According to MS2, Pb3Sc5 in No. 193 has a magnetic moment of 0.00 μB/formula unit.
At the r²SCAN+rVV10 level, FH4KNa4 in No. 87 shows a magnetic moment of 0.00 μB/formula unit.
At the PBEsol+SOC level, HTT La2NiO4 (remark: not the ground state) shows a magnetic moment of 0.85 μB/formula unit.
According to DFT (r2SCAN), niobium diselenide in No. 12 has a magnetic moment of 0.00 μB/formula unit.
At the hybrid DFT (HSE06) level, C3Li3MgNaO9 in No. 6 shows a magnetic moment of 0.00 μB/formula unit.
At the DFT (PBE) level, Nb5Sb4 in No. 87 shows a magnetic moment of 0.00 μB/formula unit.
At the DFT (r2SCAN) level, silver gallium telluride in No. 92 shows a magnetic moment of 0.00 μB/formula unit.
According to DFT (r2SCAN), MoN6Zr3 in No. 146 has a magnetic moment of 0.00 μB/formula unit.
At the r²SCAN+rVV10 level, Fe5Ge2Mo in No. 115 (remark: another spin order may be lower) shows a magnetic moment of 13.12 μB/formula unit.
At the DFT (r2SCAN) level, Cr2O9Sr3V in No. 194 shows a magnetic moment of 0.00 μB/formula unit.
According to rVV10, Cs2F6KMn in No. 225 has a magnetic moment of 4.0 μB/formula unit.
According to DFT (r2SCAN), Au10NiO12Pb3 in No. 5 (remark: another spin order may be lower) has a magnetic moment of 1.98 μB/formula unit.
According to DFT (r2SCAN), C15 Ir2Th has a magnetic moment of 0.00 μB/formula unit.
At the r²SCAN+rVV10 level, Co2HfTe3 in No. 11 shows a magnetic moment of 0.00 μB/formula unit.
At the DFT (PBE) level, AlGa2Mn2 in No. 65 (remark: another spin order may be lower) shows a magnetic moment of 5.15 μB/formula unit.
According to DFT (PBEsol), SSe3V2 in No. 156 (remark: another spin order may be lower) has a magnetic moment of 1.63 μB/formula unit.